Computed values

Task: estimate the SevenNet-l3i5 (machine-learned potential) result for GaB₃P₂Sb₂ [R3m, No. 160].
Answer: cell volume (hexagonal axes, 24 atoms) 402.8 Å³

Task: estimate the DFT (PBEsol) result for Ti₃MoN₂ [Imm2, No. 44].
Answer: unit cell volume (Z = 2) 146.1 Å³

Task: estimate the optPBE-vdW result for BaCo₂Si [Pmmn, No. 59].
Answer: cell volume 163.5 Å³ and number of formula units Z 2

Task: estimate the r2SCAN meta-GGA result for MgCd₂ZnSe₄ [P-42m, No. 111].
Answer: unit-cell volume 212.6 Å³, number of atoms in the cell 8 and volume per atom 26.57 Å³

Q: What does rSCAN give for RuNi₃SiGe [P-6m2, No. 187]?
A: The conventional cell volume is 71.59 Å³ and the number of formula units Z is 1.

Task: estimate the DFT (PBEsol) result for La₂CoPtGa₄Al₈ [I4/mmm, No. 139].
Answer: unit-cell volume (32 atoms) 579.5 Å³ and volume per atom 18.11 Å³

Task: estimate the r2SCAN meta-GGA result for RbAgHgSe2 [I-4m2].
Answer: unit cell volume (10 atoms) 278.5 Å³ and volume per atom 27.85 Å³

Q: What does r2SCAN meta-GGA give for Mn₂SnF₆ [P-31m, No. 162]?
A: The conventional cell volume is 134.7 Å³, the number of formula units Z is 1 and the volume per atom is 14.97 Å³.

Q: What does SevenNet-0 (machine-learned potential) give for MgZnPb2P4O16 [C2/m]?
A: The volume of the unit cell (48 atoms) is 607.5 Å³.

Task: estimate the PET-MAD-S 1.6+D3(BJ) (machine-learned potential) result for Zn2SSe [Pmm2].
Answer: cell volume V 249.2 Å³, number of formula units Z 3 and volume per atom 20.77 Å³

Task: estimate the MACE-MPA-0 (machine-learned potential) result for Ni₅Ge₂Si₃ [C2/m, No. 12].
Answer: volume of the unit cell 259.4 Å³ and number of formula units Z 2

Task: estimate the r2SCAN meta-GGA result for Hf₂VIrO₈ [Cmm2, No. 35].
Answer: unit-cell volume (Z = 2) 272.8 Å³

Q: What does PET-OMat-S (machine-learned potential) give for InGa5P3As3 [P3m1]?
A: The unit cell volume is 278.8 Å³ and the number of formula units Z is 1.

Task: estimate the DFT (PBEsol) result for copper(II) hexafluorotitanate [P-1, No. 2].
Answer: volume of the unit cell (Z = 1) 105.3 Å³ and volume per atom 13.16 Å³

Q: What does DFT (PBE) give for CoPtNi [I4mm, No. 107]?
A: The unit cell volume (6 atoms) is 75.97 Å³.

Task: estimate the r2SCAN meta-GGA result for BeZnCd₂SeTe₃ [Amm2, No. 38].
Answer: cell volume V (16 atoms) 457.0 Å³

Q: What does PET-OMat-S (machine-learned potential) give for fluorite-type PtGa₂ [Fm-3m, No. 225]?
A: The unit cell volume (12 atoms) is 218.2 Å³ and the volume per atom is 18.18 Å³.

Q: What does r2SCAN+U give for Fe(OH)₂F [Cc, No. 9]?
A: The conventional cell volume (24 atoms) is 215.5 Å³ and the volume per atom is 8.980 Å³.

Q: What does r2SCAN meta-GGA give for Ta₃WAs₄ [C2, No. 5]?
A: The conventional cell volume (16 atoms) is 272.3 Å³ and the volume per atom is 17.02 Å³.

Task: estimate the DFT (PBEsol) result for Ge₃C [P3m1, No. 156].
Answer: unit cell volume (8 atoms) 147.5 Å³

Task: estimate the r2SCAN meta-GGA result for ZnSi₈S [R3m, No. 160].
Answer: volume of the unit cell (hexagonal axes, 30 atoms) 605.4 Å³ and volume per atom 20.18 Å³

Q: What does r2SCAN+SOC give for InGaNSb [Pmn21]?
A: The volume of the conventional unit cell (Z = 2) is 169.6 Å³.

Q: What does DFT (PBE) give for Na₂WF₄Cl₂ [P4/mmm, No. 123]?
A: The volume of the unit cell is 199.1 Å³ and the number of atoms in the cell is 9.

Q: What does PBE+U give for Gd₂ErFeSi₃ [Cmcm, No. 63]?
A: The unit cell volume is 559.7 Å³ and the number of atoms in the cell is 28.